First-principles data

HSE06+D3 gives Au2O7Se2 in Pba2 a volume of the unit cell of 316.1 Å³ and a number of formula units Z of 2.
r2SCAN predicts that Bi2AuPd5 in Pmma has a cell volume V of 285.4 Å³, a number of formula units Z of 2 and a volume per atom of 17.84 Å³.
PBEsol gives SnRb2I6 in Fm-3m a volume of the conventional unit cell (Z = 4) of 1503 Å³ and a volume per atom of 41.76 Å³.
PBEsol gives Ni3CuCo16Ti4 in P-43m a unit cell volume of 274.0 Å³ and a number of atoms in the cell of 24.